Computed values

| Compound | Theory | Remark | n-SBH [eV] | p-SBH [eV] |
|---|---|---|---|---|
| Au (100) contact to Cu₂WS₄ (001) | r2SCAN+rVV10 with HSE06 band edges | this method failed a lab check: a barrier's change between two metals on one substrate | 0.708 | 1.59 |
| I4/mcm CoSn2(110) on R-3c LaAlO3(10-11) | r2SCAN+rVV10 with HSE06 band edges | this method failed a lab check: a barrier's change between two metals on one substrate | 1.39 | 3.85 |